Simulation summary

(010) α-Bi2O3 surface by HSE06, as a correction to r²SCAN+rVV10 -> surface ionization energy (HSE06) 5.52 eV, EA (HSE06, most stable surface) 2.20 eV
zinc hafnium nitride ZnHfN2 in Pna21, (010) surface by HSE06, as a correction to r²SCAN+rVV10 -> surface ionization energy (HSE06) 4.87 eV, EA (HSE06, most stable surface) 1.16 eV
calcium molybdenum oxide Ca3MoO6 in R-3, (11-20) surface by HSE06, as a correction to r²SCAN+rVV10 (remark: from the mean of two faces 0.7 eV apart; about 0.6 eV less on a face of like energy) -> surface ionization energy (HSE06) 6.18 eV, surface HSE06 electron affinity 2.14 eV
(112) CrVO4-type InPO4 surface by HSE06, as a correction to r²SCAN+rVV10 -> surface ionization energy (HSE06) 9.21 eV, EA (HSE06, most stable surface) 4.67 eV
(110) ordered Mg0.5Hg0.5Te surface in I-42d by HSE06, as a correction to r²SCAN+rVV10 -> surface ionization energy (HSE06) 5.82 eV, EA (HSE06, most stable surface) 4.18 eV
(110) FeCrTeO6 surface in P42nm by HSE06, as a correction to r²SCAN+rVV10 -> surface ionization energy (HSE06) 7.99 eV, EA (HSE06, most stable surface) 5.18 eV